According to DFT (r2SCAN), trigonal LiScTe2 in P-3m1, no. 164 has a net magnetic moment of 0.00 μB/formula unit.

According to r²SCAN+U, rhombohedral Na2MnGeF6 in R3, no. 146 (remark: the magnetic order is undecided) has a net magnetic moment of 5.0 μB/formula unit.

At the DFT (PBEsol) level, Tb2B in R-3m (remark: another spin order may be lower) shows a net magnetic moment of 13.13 μB/formula unit.

According to DFT (PBE), tetragonal CeAsS in P4/nmm, no. 129 has a net magnetic moment of 0.68 μB/formula unit.

At the DFT (PBE) level, hexagonal LiGa2 in P6/mmm, no. 191 shows a net magnetic moment of 0.00 μB/formula unit.

At the DFT (r2SCAN) level, Ag7O8 in Fm-3m shows a net magnetic moment of 0.00 μB/formula unit.

According to rVV10, monoclinic CrTe2I in C2/m, no. 12 (remark: other calculations of this phase find no net moment) has a net magnetic moment of 3.0 μB/formula unit.

At the DFT (PBEsol) level, tetragonal PdPtNi2 in P4mm, no. 99 (remark: another spin order may be lower) shows a net magnetic moment of 1.95 μB/formula unit.

At the DFT (r2SCAN) level, zinc-blende copper(I) chloride in F-43m, no. 216 shows a net magnetic moment of 0.00 μB/formula unit.

According to r²SCAN+rVV10, orthorhombic magnesium germanium nitride has a net magnetic moment of 0.00 μB/formula unit.

According to r²SCAN+rVV10, tetragonal Ba2Sc2Bi2S in I4/mmm, no. 139 has a net magnetic moment of 1.25 μB/formula unit.

At the DFT (r2SCAN) level, hexagonal K5AgP2 in P63/mmc, no. 194 shows a net magnetic moment of 0.00 μB/formula unit.

According to DFT (r2SCAN), monoclinic Am(CN2)Cl in P21/m, no. 11 has a net magnetic moment of 6.0 μB/formula unit.

According to DFT (r2SCAN), BaCu3SbO5 in Immm has a net magnetic moment of 0.00 μB/formula unit.

At the r²SCAN+U level, YCr2AsO8 in Cm shows a net magnetic moment of 0.00 μB/formula unit.

At the DFT (r2SCAN) level, cubic Ba2SrWO6 in Fm-3m, no. 225 shows a net magnetic moment of 0.00 μB/formula unit.

According to B3LYP, D022 VNi3 has a net magnetic moment of 0.00 μB/formula unit.

According to DFT (r2SCAN), monoclinic GaRuO3 in P21/c, no. 14 has a net magnetic moment of 0.00 μB/formula unit.

According to hybrid DFT (HSE06), orthorhombic BaNd2CoO5 in Immm, no. 71 (remark: 4f moments left out) has a net magnetic moment of 0.00 μB/formula unit.

At the DFT (PBE) level, tetragonal MnCoNi6 in P4/mmm, no. 123 shows a net magnetic moment of 8.99 μB/formula unit.

At the DFT (r2SCAN) level, LaPd3Si in P4mm shows a net magnetic moment of 0.00 μB/formula unit.

At the DFT (r2SCAN) level, tetragonal Mn2ZnGa in P4/mmm, no. 123 shows a net magnetic moment of 0.00 μB/formula unit.

At the DFT (r2SCAN) level, trigonal AlRu2O6 in P321, no. 150 (remark: the magnetic order is undecided) shows a net magnetic moment of 0.00 μB/formula unit.

At the DFT (r2SCAN) level, tetragonal Li2Ge2NbB3O12 in I-4, no. 82 shows a net magnetic moment of 0.00 μB/formula unit.

According to DFT (r2SCAN), monoclinic KNa2Sc2TiSe6 in C2/m, no. 12 (remark: the magnetic order is undecided) has a net magnetic moment of 0.33 μB/formula unit.

According to vdW-DF-cx, PdS in R-3m has a net magnetic moment of 0.00 μB/formula unit.

At the DFT (r2SCAN) level, orthorhombic CoGeF8 in Imm2, no. 44 shows a net magnetic moment of 0.00 μB/formula unit.

At the WC level, MnFeNi6 in P4/mmm shows a net magnetic moment of 10.00 μB/formula unit.

At the DFT (PBEsol) level, tetragonal Fe2Co3 in I4/mmm, no. 139 shows a net magnetic moment of 10.63 μB/formula unit.

According to r²SCAN+rVV10, rhombohedral Zr2AsTe2 in R-3m, no. 166 has a net magnetic moment of 0.00 μB/formula unit.

According to hybrid DFT (HSE06), trigonal InPbCrF6 in P3, no. 143 (remark: another spin order may be lower) has a net magnetic moment of 3.00 μB/formula unit.

According to DFT (r2SCAN), monoclinic Fe3CoPt2 in P2/m, no. 10 (remark: another spin order may be lower) has a net magnetic moment of 11.51 μB/formula unit.